Computed values

DFT-r2SCAN predicts that Ga5ZnNi6 (No. 65) has a volume of 11.9 Å³/atom. DFT-r2SCAN gives Ag2Sc3C (No. 65) a volume of 17.9 Å³/atom.